{"compound": "YScZn₄", "space_group": "C2/m", "method": "r²SCAN", "volume of the conventional unit cell (12 atoms) [Å³]": 216.5}
{"compound": "Ti5Be2B4", "space_group": "Cmmm", "method": "r²SCAN", "cell volume (22 atoms) [Å³]": 238.7}
{"compound": "InP (indium phosphide)", "space_group": "P6₃/mmc", "method": "GGA-PBEsol", "unit cell volume (4 atoms) [Å³]": 82.70}
{"compound": "Zr₄CrN₅", "space_group": "Immm", "method": "PET-OMat-S (machine-learned potential)", "conventional cell volume [Å³]": 231.7, "number of formula units Z": 2}
{"compound": "antiperovskite Co3MgC", "space_group": "Pm-3m", "method": "r²SCAN", "remark": "doubtful: the cells may be in different spin or electronic states, so their differences needn't come from the stated change", "unit cell volume (Z = 1) [Å³]": 53.09, "volume per atom [Å³]": 10.62}
{"compound": "Ga2TeSe", "space_group": "P3m1", "method": "rev-vdW-DF2", "cell volume V (8 atoms) [Å³]": 222.2, "volume per atom [Å³]": 27.77}
{"compound": "fcc indium", "method": "r²SCAN", "unit cell volume [Å³]": 105.0, "number of atoms in the cell": 4}
{"compound": "TiRuTeO₇", "space_group": "P2₁/c", "method": "r2SCAN+rVV10", "cell volume (40 atoms) [Å³]": 438.8}
{"compound": "BaTl2As2", "space_group": "R-3m", "method": "GGA-PBEsol", "unit cell volume (hexagonal axes, Z = 3) [Å³]": 466.2}
{"compound": "NbW3Mo2", "space_group": "Imma", "method": "r²SCAN", "unit cell volume [Å³]": 386.7, "number of formula units Z": 4, "volume per atom [Å³]": 16.11}
{"compound": "MgZn₂S₂Se", "space_group": "P3m1", "method": "GGA-PBEsol", "unit cell volume [Å³]": 128.3, "number of formula units Z": 1}
{"compound": "Nb₄CoAg₂", "space_group": "Cmmm", "method": "r2SCAN+rVV10", "unit cell volume [Å³]": 229.5, "number of formula units Z": 2}